Calculated properties

Within MACE-MPA-0 (machine-learned potential), monoclinic In3Ga2P4Sb in No. 8 (+1.5% shear strain between [100] and [010]) is found to have a lowest ω_opt(Γ) (< 0 if imaginary) of 59.03 cm-1.
Within r²SCAN, the Mg_i defect in glassy Hf33.33O66.67 (mean over sites) (remark: the same calculation in HSE06 failed its lab check; a learned potential made the glass) is found to have a (+2/+1) double donor level above the valence band of 3.72 eV, a (+1/0) donor level above the valence band of 3.82 eV and a (+2/0) transition level above the valence band of 3.77 eV.
MgAgSb in F-43m (at 300 K) was studied in r2SCAN+rVV10, where its third- to second-order force ratio F_3/F_2 in percent at classical thermal displacements equals 23, its percentage contribution of four-phonon processes to the scattering of heat-carrying phonons equals 20 and its percentage contribution of tunneling to thermal conductivity equals 4.
tetragonal CuPtNiAl3 intermetallic in No. 99 was studied in MACE-MPA-0 (machine-learned potential), where its lowest ω_opt(Γ) (< 0 if imaginary) equals 74.17 cm-1.
Within r2SCAN+rVV10, Ti6Nb2MoNi3 in Cmmm is found to have a cell volume per atom of 14.9 Å3/atom.
Within r2SCAN+U, trigonal InVMo2O8 (indium vanadium molybdenum oxide) in No. 164 is found to have an electric field gradient (EFG) V_zz at indium nuclei of -4.30 ×10²¹ V/m², an In-site field-gradient asymmetry parameter of 0.03, a magnitude of the In quadrupole coupling constant of 80.2 MHz, a max. NQR freq. (In) of 13.4 MHz, an electric field gradient (EFG) V_zz at vanadium nuclei of 7.63 ×10²¹ V/m² and a V-site field-gradient asymmetry parameter of 0.29.
Within r²SCAN, the (001) triclinic K2CdCr2O8·2H2O surface in No. 2 (outermost layer H, subsurface 2 O) is found to have a H surface-atom displacement along the outward normal, referenced to the slab center of -0.26 Å.
tetragonal Ag3InGa2Se6 (silver indium gallium selenide) in No. 82 was studied in HSE06+SOC, where its undoped thermopower at 900 K with ∇T along a equals -538 uV/K and its Seebeck coefficient S_c of the undoped material at 900 K equals -571 uV/K.